Simulation summary

At the PET-OMat-S (machine-learned potential) level, CsErS2 (R-3m) (+1.2% biaxial strain in the (0001) plane) shows a lowest Γ-point phonon frequency excluding acoustic modes (imaginary reported as negative) of 51.09 cm⁻¹.
At the r2SCAN+rVV10 level, In₂ZnSe₃S (P1) (at 600 K) shows a lattice thermal conductivity along the a axis within a single 100 nm grain of 1.6 W/m-K, a phonon thermal conductivity in the b direction inside one 100 nm grain of 1.6 W/m-K and an intragranular κ_lat along the c axis (grain size 100 nm) of 1.7 W/m-K.